First-principles data

Within r2SCAN+rVV10, Ag1 Br5 In1 [C2/c, monoclinic] is found to have an enthalpy of formation of -0.63 eV atom⁻¹.
Within r2SCAN meta-GGA, Al2 Au2 Dy1 [P4/nmm, tetragonal] is found to have an enthalpy of formation of -0.78 eV atom⁻¹.
Eu1 Ge2 K1 O6 [C2/c, monoclinic] was studied in r2SCAN meta-GGA, where its enthalpy of formation equals -2.27 eV atom⁻¹.
Within r2SCAN+SOC, Lu3ScC2F4 [Cm] (remark: doubtful: it includes the strain energy of another functional's geometry) is found to have an enthalpy of formation of -2.66 eV atom⁻¹.
ordered RbSi$_{0.5}$Ge$_{0.5}$H$_3$ [Pm, monoclinic] was studied in SCAN+rVV10, where its enthalpy of formation equals -0.20 eV atom⁻¹.
Within r2SCAN+rVV10, Ag1 In1 La2 Se5 [Cmc2$_1$, orthorhombic] is found to have an enthalpy of formation of -1.51 eV atom⁻¹.
Within r2SCAN meta-GGA, In3S4 [P-43m] is found to have an enthalpy of formation of -0.63 eV atom⁻¹.
C1 Fe1 O6 Se1 Tl1 [P1, triclinic] was studied in r2SCAN+U+rVV10, where its enthalpy of formation equals -1.29 eV atom⁻¹.
Within RPA@r2SCAN, Al2 Co1 Ir1 [Fm$\bar{3}$m, cubic] is found to have an enthalpy of formation of -0.76 eV atom⁻¹.
Fe3 Mo1 Ta4 [Pmmm, orthorhombic] was studied in r2SCAN meta-GGA, where its enthalpy of formation equals -0.06 eV atom⁻¹.
Zr2WAu [Fm-3m] was studied in RPA@r2SCAN, where its enthalpy of formation equals -0.12 eV atom⁻¹.
Within DFT (PBEsol), Ca1 N1 Ta3 [Cmcm, orthorhombic] is found to have an enthalpy of formation of -0.16 eV atom⁻¹.
Within r2SCAN meta-GGA, a substitutionally disordered alloy of Y$_{0.208}$In$_{1.792}$O$_3$ [Ia$\bar{3}$, cubic] is found to have an enthalpy of formation of -2.05 eV atom⁻¹.
Ir1 Pt5 [C2/m, monoclinic] was studied in BEEF-vdW, where its enthalpy of formation equals 0.04 eV atom⁻¹.
Within r2SCAN meta-GGA, Pd1 Si1 Zr1 [P2$_1$/m, monoclinic] is found to have an enthalpy of formation of -1.03 eV atom⁻¹.
NbSe5 [Cmcm] was studied in r2SCAN+rVV10, where its enthalpy of formation equals -0.48 eV atom⁻¹.
Within r2SCAN meta-GGA, Ga1 Hf1 Rh2 [I4/mmm, tetragonal] is found to have an enthalpy of formation of -0.98 eV atom⁻¹.
ordered In$_{0.5}$Ga$_{0.5}$P$_{0.5}$As$_{0.5}$ [Pmm2, orthorhombic] was studied in MS-PBEl (remark: doubtful: it includes the strain energy of another functional's geometry), where its enthalpy of formation equals -0.27 eV atom⁻¹.
Within r2SCAN meta-GGA, Mg1 Pt4 [I4/m, tetragonal] is found to have an enthalpy of formation of -0.43 eV atom⁻¹.
Al1 Cu1 Hg2 Te4 [Pmn2$_1$, orthorhombic] was studied in r2SCAN+rVV10, where its enthalpy of formation equals -0.27 eV atom⁻¹.
SrCaBiSbO6 [R3] was studied in DFT-LDA (remark: doubtful: it includes the strain energy of another functional's geometry), where its enthalpy of formation equals -2.43 eV atom⁻¹.
Within r2SCAN meta-GGA, Al6 F21 Na1 Rb2 [C2, monoclinic] is found to have an enthalpy of formation of -3.74 eV atom⁻¹.
Fe1 Sb1 Se1 [P2$_1$/c, monoclinic] was studied in r2SCAN+rVV10, where its enthalpy of formation equals -0.17 eV atom⁻¹.
Within rVV10, defect chalcopyrite ZnGa$_2$S$_4$ [I$\bar{4}$, tetragonal] is found to have an enthalpy of formation of -0.77 eV atom⁻¹.
Within r2SCAN+rVV10, Au1 Po1 Rb1 [Pmma, orthorhombic] is found to have an enthalpy of formation of -0.61 eV atom⁻¹.
Within r2SCAN meta-GGA, Al10 O16 Zn1 [R3m, rhombohedral] is found to have an enthalpy of formation of -3.17 eV atom⁻¹.
Pd2 Se1 [Pnma, orthorhombic] was studied in r2SCAN meta-GGA, where its enthalpy of formation equals -0.18 eV atom⁻¹.
Within r2SCAN meta-GGA, Sc2NiAl4Ge2 [I4/mmm] is found to have an enthalpy of formation of -0.63 eV atom⁻¹.
Ba1 H6 Ni1 Zn1 [P$\bar{6}$m2, hexagonal] was studied in HSE06 hybrid DFT, where its enthalpy of formation equals -0.22 eV atom⁻¹.
Within PBE0, As2 Ba2 O7 [P$\bar{1}$, triclinic] is found to have an enthalpy of formation of -2.18 eV atom⁻¹.
Within r2SCAN+rVV10, Ga1 K1 Te2 [C2/c, monoclinic] is found to have an enthalpy of formation of -0.82 eV atom⁻¹.
At1 Cl1 Ga1 [C2/m, monoclinic] was studied in r2SCAN+rVV10, where its enthalpy of formation equals -0.78 eV atom⁻¹.